## Ca2Cu7In12 in P-3
r²SCAN results
hull distance: 73 meV atom⁻¹
crystal binding energy relative to isolated atoms: 3.01 eV per atom
D(E_F): 0.34 per eV per atom
bare Sommerfeld coefficient: 16.6 mJ/(mol K²)
crystal density: 7.29 g/cm^3

## LiCoBa2N in P4/mmm, No. 123, in the unit cell of Ba2CoAgN
PBEsol+DMFT results
electronic heat capacity coefficient: 11.620 mJ/(mol K²)

## Ga3CuCo2 in P4/mmm, No. 123
r²SCAN results
hull distance: 58 meV atom⁻¹
crystal binding energy relative to isolated atoms: 3.76 eV per atom
D(E_F): 0.30 per eV per atom
bare Sommerfeld coefficient: 4.32 mJ/(mol K²)
crystal density: 8.90 g/cm^3

## roquesite (copper indium sulfide) (CuInS2)
PBEsol results
mean linear expansion coefficient α at room temperature: 6.891 ppm/°C
heat-capacity-weighted average of the mode Grüneisen parameters at room temperature: 0.852
C_p at room temperature: 91.92 J/(mol K)
entropy (298.15 K): 132.52 J/(mol K)